Simulation summary

When denningite-type CuMnTe4O10 is calculated with r²SCAN+U, the cell volume is 985.0 Å³ and the number of formula units Z is 4. When tetragonal MgHg2CdS4 [I-42m, #121] is calculated with DFT (r2SCAN), the cell volume is 399.4 Å³ and the number of formula units Z is 2. When 4H-germanium [P6_3/mmc, #194] is calculated with DFT (PBEsol), the cell volume is 182.4 Å³, the number of atoms in the cell is 8 and the volume per atom is 22.80 Å³. When monoclinic Cd4ZnSe2S2Te [C2, #5] is calculated with DFT (PBEsol), the cell volume is 1065 Å³ and the number of formula units Z is 4.